Simulation summary

Within PBEsol+DMFT at 600 K with a fixed double counting, L21 Ru2MnGe (double counting: fixed, kelvin: 600) is found to have a magnetic ions' share of the states at the poorer edge of the gap by DMFT, taken as 0 if there is no gap or a wide band sets it of 0.0 %.
CdTl2Te4 [I-4] was studied in PET-OMAD-S (machine-learned potential), where its elastic constant C44 equals 18.78 GPa, its Poisson's ratio (Hill average) equals 0.268, its longitudinal speed of sound in a polycrystal equals 2.480 km/s, its transverse speed of sound in a polycrystal equals 1.397 km/s and its elastic Debye temperature equals 141.4 K.
Within rev-vdW-DF2, BiMgI2 [R-3m] is found to have a volume of 36 Å³ per atom.
Within r²SCAN, KAs8 [P-3m1] is found to have a volume of 24 Å³ per atom.
Within r2SCAN+rVV10, Ba3SrPtHg3 [R-3m] is found to have a width of the hyperbolic range of photon energy of 0.00 eV, a chroma C* of 4, a lightness L* of 73, a redness a* of -1, a yellowness b* of -4 and a least plasma energy over polarisations of 4.49 eV.
ordered Cs0.75Rb0.25I [Pm-3m] was studied in PET-OMAD-S (machine-learned potential), where its bulk modulus equals 9 GPa.
Within GFN1-xTB (tight binding), TaWMo2Se8 [Pmm2] (+3% biaxial strain in the (010) plane) is found to have a density of states within about 0.4 eV of the Fermi level of 0.310 states/eV per atom, an energy relative to the unstrained cell of 17.88 meV/atom and a mean in-plane stress, positive in tension of 4.706 GPa.
Within r²SCAN, NaYTl2 [P4/mmm] is found to have an energy of formation of -0.4 eV per atom.